At the DFT-r2SCAN level, Cs4Cd3F10 (space group I4/mmm) shows an effective hole mass parallel to the ab plane of 1.4 m0. At the DFT-r2SCAN level, Pb2O(SeO4) (space group C2/m) shows a valence-band hole effective mass at an angle of 4° to c of 1.3 m0, a hole mass along the b-axis of 1.8 m0 and a valence-band hole effective mass at an angle of 4° to the reciprocal axis a* of 6.3 m0. At the r²SCAN+rVV10 level, CdK2Te2 (space group Ibam) shows a hole mass along the b-axis of 1.5 m0, an a-axis hole mass mh,a of 1.5 m0 and a mh* along c of 2.1 m0. According to r²SCAN+rVV10, RbI3 (rubidium triiodide) (space group Pnma) has an a-axis hole mass mh,a of 2.1 m0, a hole mass along the b-axis of 3.5 m0 and a mh* along c of 4.8 m0.